{"compound": "BSe", "space_group": "R-3m", "method": "r²SCAN+rVV10", "conduction-band effective mass parallel to the ab plane [m_0]": 0.31, "electron effective mass m_e* along the c direction [m_0]": 0.47}